Calculated properties

- Au₅Sn₇ in C2/m: DFT (r2SCAN) 5d-projected local density of states at the Fermi level per eV per gold atom 0.081, 5s-projected local density of states at the Fermi level per eV per tin atom 0.074, 5p-projected local density of states at the Fermi level per eV per tin atom 0.44